DFT results

barium copper silver antimonide (Ba2CuAgSb2) [P-6m2, hexagonal] by r²SCAN+rVV10 -> bulk over shear modulus 1.53, longitudinal sound speed 3.77 km/s, transverse sound speed 2.23 km/s, mean sound speed 2.47 km/s, Debye temperature 236 K, minimum lattice thermal conductivity 0.47 W/(m K)
nickel palladium sulfide (Ni8PdS8) [Fm-3m, cubic] by DFT (r2SCAN) (remark: metallic, and in good metals electrons carry most of the heat) -> bulk over shear modulus 3.75, longitudinal sound speed 5.13 km/s, transverse sound speed 2.27 km/s, mean sound speed 2.57 km/s, Debye temperature 308 K, minimum lattice thermal conductivity 0.88 W/(m K)
Na5Nd4Si4O16F [I-4, tetragonal] by DFT (r2SCAN) -> bulk over shear modulus 2.38, longitudinal sound speed 5.86 km/s, transverse sound speed 3.04 km/s, mean sound speed 3.41 km/s, Debye temperature 431 K, minimum lattice thermal conductivity 1.2 W/(m K)
intermetallic Hf6IrIn2 [P-62m, hexagonal] by DFT (r2SCAN) (remark: metallic, and in good metals electrons carry most of the heat) -> bulk over shear modulus 2.22, longitudinal sound speed 3.91 km/s, transverse sound speed 2.07 km/s, mean sound speed 2.32 km/s, Debye temperature 249 K, minimum lattice thermal conductivity 0.58 W/(m K)